Compound; Space group; Functional; Result
CeRu2Si2; No. 139; r²SCAN+D3; unit-cell volume (10 atoms) 168.7 Å³
BaMg2P2; No. 164; r2SCAN meta-GGA; "volume of the conventional unit cell 125.2 Å³; number of atoms in the cell 5"
La4Fe3C5; No. 12; r2SCAN meta-GGA; "cell volume 420.7 Å³; number of formula units Z 2; volume per atom 17.53 Å³"
InGa6N7; No. 119; HSE06 hybrid DFT; unit cell volume (28 atoms) 333.2 Å³
TaNi2Al; No. 225; r²SCAN+rVV10; conventional cell volume (Z = 4) 208.1 Å³
AlNbO4; No. 216; PET-OMAD-S (machine-learned potential); cell volume (Z = 4) 569.4 Å³
Zn4SSeTe2; No. 156; Stillinger-Weber (force field); "unit-cell volume 199.4 Å³; number of atoms in the cell 8"
AmP; Fm-3m; PBEsol+D4; "unit cell volume (8 atoms) 172.3 Å³; volume per atom 21.54 Å³"
B3 BeTe; -; optB86b-vdW; "conventional cell volume (Z = 4) 180.4 Å³; volume per atom 22.55 Å³"
MnFePd; No. 107; DFT (PBE); "conventional cell volume (6 atoms) 78.52 Å³; volume per atom 13.09 Å³"
InSb-I; -; PET-OMAD-S (machine-learned potential); unit cell volume (8 atoms) 276.8 Å³
LaRh; No. 63; r²SCAN+rVV10; "unit cell volume 185.5 Å³; number of atoms in the cell 8"